A15 V3Ir (Pm-3n, #223), under biaxial strain of +1.2% in the (111) plane
functional: DFT-HSE06
lowest zone-center optical phonon frequency (negative if imaginary): 145.3 cm-1

KNdSe2 (R-3m, #166)
functional: PET-OMat-S (machine-learned potential)
lowest zone-center optical phonon frequency (negative if imaginary): 86.04 cm-1

La2CuSi2 (C2/m, #12)
functional: PET-OMAD-S (machine-learned potential)
lowest zone-center optical phonon frequency (negative if imaginary): 82.59 cm-1

RbAlPH (P63mc, #186), under biaxial strain of -3% in the (0001) plane
functional: DFT-PBEsol
lowest zone-center optical phonon frequency (negative if imaginary): 63.14 cm-1

CoAlPb (Pnma)
functional: PET-OMat-S (machine-learned potential)
lowest zone-center optical phonon frequency (negative if imaginary): 34.83 cm-1

PdGeS4 (P2/m, #10)
functional: vdW-DF-C09
lowest zone-center optical phonon frequency (negative if imaginary): 118.4 cm-1

Hf2NbInC (P4/mmm, #123)
functional: SG4
lowest zone-center optical phonon frequency (negative if imaginary): 120.5 cm-1

Sr2HfS4 (Pbam, #55), +1% strain along [010], no Poisson relaxation
functional: DFT-r2SCAN
lowest zone-center optical phonon frequency (negative if imaginary): 17.31 cm-1
orientationally averaged electronic relative permittivity εr,∞: 5.350
isotropically averaged refractive index n(λ → ∞): 2.313